Mn2CoSi (I4/mmm) | r²SCAN | hull distance 52 meV atom⁻¹ | cohesive energy E_c 4.30 eV per atom | N(E_F) 0.31 per eV per atom | band value of the electronic specific heat coefficient 2.88 mJ/(mol K²) | mass density 7.15 g/cm^3
PbVO2H (P4/mmm) | PBEsol+DMFT (remark: not the ground state) | Sommerfeld coefficient γ 29.890 mJ/(mol K²)
Pd7AsP2 (I4/mmm) | r²SCAN | hull distance 76 meV atom⁻¹ | cohesive energy E_c 4.24 eV per atom | N(E_F) 0.50 per eV per atom | band value of the electronic specific heat coefficient 11.7 mJ/(mol K²) | mass density 9.61 g/cm^3
D019 Co3Pt | PBEsol+DMFT | Sommerfeld coefficient γ 80.96 mJ/(mol K²)
YScS (Pmmn) | r²SCAN | hull distance 106 meV atom⁻¹ | cohesive energy E_c 5.10 eV per atom | N(E_F) 0.62 per eV per atom | band value of the electronic specific heat coefficient 4.35 mJ/(mol K²) | mass density 3.92 g/cm^3
FePd3Cu2 (Cmmm) | r²SCAN | hull distance 6 meV atom⁻¹ | cohesive energy E_c 4.28 eV per atom | N(E_F) 0.47 per eV per atom | band value of the electronic specific heat coefficient 6.60 mJ/(mol K²) | mass density 10.34 g/cm^3
La3MgBi5 (P6_3/mcm) | r²SCAN+rVV10 | hull distance 46 meV atom⁻¹ | cohesive energy E_c 3.92 eV per atom | N(E_F) 0.57 per eV per atom | band value of the electronic specific heat coefficient 12.06 mJ/(mol K²) | mass density 9.06 g/cm^3 | ΔE_f with SOC -0.933 eV per atom
RhCo4 (R-3m) | PBEsol+DMFT | Sommerfeld coefficient γ 68.45 mJ/(mol K²)